Calculated properties

PBE gives Zr3NbTi4Si8 in Pmm2 a conventional cell volume of 257.4 Å³ and a number of atoms in the cell of 16. PET-OMat-S (machine-learned potential) gives VNbO$_5$ in P2/m, No. 10 a conventional cell volume of 235.3 Å³, a number of atoms in the cell of 14 and a volume per atom of 16.81 Å³. r2SCAN gives Li$_2$ZnF$_4$ in Imma, No. 74 a conventional cell volume of 288.4 Å³ and a number of formula units Z of 4. r2SCAN predicts that Co$_5$Zn in C2/m, No. 12 has a conventional cell volume of 134.4 Å³ and a number of formula units Z of 2. r2SCAN gives Hf$_2$TaFe in Fmmm, No. 69 a conventional cell volume of 572.0 Å³ and a number of atoms in the cell of 32. r2SCAN+D3(BJ) predicts that CuGeO3 in C2/m (remark: not the ground state) has a conventional cell volume of 225.3 Å³ and a number of atoms in the cell of 20. PET-OMat-S+D3(BJ) (machine-learned potential) gives Cs2TiCl6 in Fm-3m a conventional cell volume (Z = 4) of 1081 Å³ and a volume per atom of 30.03 Å³. SevenNet-0 (machine-learned potential) predicts that SnPb2SeTe2 in P-3m1 has a conventional cell volume of 196.8 Å³ and a number of formula units Z of 1. PBEsol predicts that IrCo$_5$ in P$\bar{6}$2m, No. 189 has a conventional cell volume (6 atoms) of 66.20 Å³. PET-OMat-S (machine-learned potential) gives PdAg2Zn2 in R-3m a conventional cell volume (hexagonal axes) of 237.9 Å³, a number of formula units Z of 3 and a volume per atom of 15.86 Å³. MACE-MPA-0 (machine-learned potential) predicts that SrCa$_4$Bi$_2$O$_2$ in Pmm2, No. 25 has a conventional cell volume (Z = 1) of 234.5 Å³. PET-MAD-S 1.6+D3(BJ) (machine-learned potential) predicts that LuSbO$_4$ in I4$_1$/amd, No. 141 has a conventional cell volume (24 atoms) of 335.2 Å³ and a volume per atom of 13.97 Å³.